Simulation summary

NaGdVO₄ (Pbcm, orthorhombic)
functional: PBE+U
unit cell volume: 358.4 Å³
number of formula units Z: 4